r²SCAN+rVV10 shifted to the HSE06 gap run on C18H4Cl4N4S4 in #2 finished: direct optical absorption onset E_onset at 10 μm⁻¹ = 1.97 eV, ideal PCE at 0.5 μm absorber thickness (direct transitions only) = 17.2 %
r²SCAN shifted to the HSE06 gap run on pyrochlore-type In2Si2O7 finished: direct optical absorption onset E_onset at 10 μm⁻¹ = 5.52 eV, α_direct at λ = 589 nm = 0.00 per μm, ideal PCE at 0.5 μm absorber thickness (direct transitions only) = 0.0 %
r²SCAN+rVV10 shifted to the HSE06 gap run on Fr2PdI2Cl4 in I4/mmm finished: direct optical absorption onset E_onset at 10 μm⁻¹ = 1.90 eV, ideal PCE at 0.5 μm absorber thickness (direct transitions only) = 22.2 %
r²SCAN+rVV10 shifted to the HSE06 gap run on CaNa6Br8 in #225 finished: direct optical absorption onset E_onset at 10 μm⁻¹ = 6.39 eV, α_direct at λ = 589 nm = 0.00 per μm, ideal PCE at 0.5 μm absorber thickness (direct transitions only) = 0.0 %
r²SCAN+U shifted to the HSE06 gap run on Pu2CoHgO8 in #65 finished: direct optical absorption onset E_onset at 10 μm⁻¹ = 1.99 eV, ideal PCE at 0.5 μm absorber thickness (direct transitions only) = 21.9 %
r²SCAN shifted to the HSE06 gap run on NbInF6 in #225 finished: direct optical absorption onset E_onset at 10 μm⁻¹ = 6.25 eV, α_direct at λ = 589 nm = 0.00 per μm, ideal PCE at 0.5 μm absorber thickness (direct transitions only) = 0.0 %
r²SCAN shifted to the HSE06 gap run on AgClF in #15 finished: direct optical absorption onset E_onset at 10 μm⁻¹ = 1.79 eV, ideal PCE at 0.5 μm absorber thickness (direct transitions only) = 28.8 %
r²SCAN+rVV10 shifted to the HSE06 gap run on TaGaBr6 in #12 finished: direct optical absorption onset E_onset at 10 μm⁻¹ = 1.35 eV, ideal PCE at 0.5 μm absorber thickness (direct transitions only) = 30.7 %
r²SCAN+rVV10 shifted to the HSE06 gap run on Cs2KCmI6 in #225 finished: direct optical absorption onset E_onset at 10 μm⁻¹ = 5.18 eV, α_direct at λ = 589 nm = 0.00 per μm, ideal PCE at 0.5 μm absorber thickness (direct transitions only) = 0.0 %
r²SCAN+U shifted to the HSE06 gap run on elpasolite CrKRb2F6 finished: direct optical absorption onset E_onset at 10 μm⁻¹ = 8.87 eV, α_direct at λ = 589 nm = 0.00 per μm, ideal PCE at 0.5 μm absorber thickness (direct transitions only) = 0.0 %
r²SCAN shifted to the HSE06 gap run on NbEuBa2O6 in #225 finished: direct optical absorption onset E_onset at 10 μm⁻¹ = 3.94 eV, α_direct at λ = 589 nm = 0.00 per μm, ideal PCE at 0.5 μm absorber thickness (direct transitions only) = 0.1 %
r²SCAN shifted to the HSE06 gap run on RhTlRb2F6 in #225 finished: direct optical absorption onset E_onset at 10 μm⁻¹ = 5.28 eV, α_direct at λ = 589 nm = 0.00 per μm, ideal PCE at 0.5 μm absorber thickness (direct transitions only) = 0.0 %
r²SCAN shifted to the HSE06 gap run on Np3PbRb4O12 in #229 finished: direct optical absorption onset E_onset at 10 μm⁻¹ = 4.01 eV, α_direct at λ = 589 nm = 0.00 per μm, ideal PCE at 0.5 μm absorber thickness (direct transitions only) = 0.4 %
r²SCAN shifted to the HSE06 gap run on Al2B12H12 in Fm-3 finished: direct optical absorption onset E_onset at 10 μm⁻¹ = 4.56 eV, α_direct at λ = 589 nm = 0.00 per μm, ideal PCE at 0.5 μm absorber thickness (direct transitions only) = 0.0 %